Simulation summary

compound & symmetry & functional & result \\
\hline
half-Heusler TiPtGe & - & r2SCAN & cell volume 210.4 Å³; number of atoms in the cell 12 \\
Mg$_{3}$TaIr$_{4}$ & P4/mmm, #123 & r2SCAN & conventional cell volume (Z = 1) 119.6 Å³ \\
trigonal Se & P3$_{1}$21, #152 & r²SCAN+D3(BJ) & unit cell volume (3 atoms) 81.05 Å³ \\
TiMoN$_{2}$ & P$\bar{6}$, #174 & PW91 & unit cell volume 127.9 Å³; number of atoms in the cell 12 \\
Ag$_{7}$Cu$_{2}$ & P$\bar{1}$, #2 & PBEsol & unit cell volume 139.9 Å³; number of formula units Z 1; volume per atom 15.54 Å³ \\
MnZr$_{2}$Se$_{4}$ & C2/m, #12 & r2SCAN & volume of the conventional unit cell 312.6 Å³; number of atoms in the cell 14; volume per atom 22.33 Å³ \\
Ca2WO5 & P21/c & r2SCAN & cell volume V (Z = 4) 396.8 Å³ \\
SrTeO$_{3}$ & P2$_{1}$/c, #14 & HSE06 & cell volume V (Z = 4) 348.0 Å³ \\
Rh2AlSi & Fm-3m & r2SCAN & volume of the unit cell (Z = 4) 207.5 Å³ \\
GaB2As3 & P3m1 & PBEsol+D3(BJ) & unit cell volume (12 atoms) 192.9 Å³ \\
CsTl(NO3)2 & Pmm2 & r2SCAN & unit-cell volume (Z = 1) 165.8 Å³ \\
Ta3Sn & Pm-3n & HSE12s & unit cell volume (8 atoms) 148.0 Å³ \\